{"compound": "Bi2 S4 Sr3 Te2", "space_group": "R-3m", "method": "r2SCAN+rVV10", "constant-volume specific heat capacity at 298 K [J/(g K)]": 0.247}
{"compound": "K2Pb(SO4)2 (potassium lead sulfate)", "space_group": "R-3m", "method": "r2SCAN", "constant-volume specific heat capacity at 298 K [J/(g K)]": 0.477}
{"compound": "inverse spinel nickel aluminate", "space_group": "P4122", "method": "r2SCAN+U", "constant-volume specific heat capacity at 298 K [J/(g K)]": 0.665}
{"compound": "Ag1 Bi2 Cl1 Se3", "space_group": "P21/m", "method": "r2SCAN+rVV10", "constant-volume specific heat capacity at 298 K [J/(g K)]": 0.213}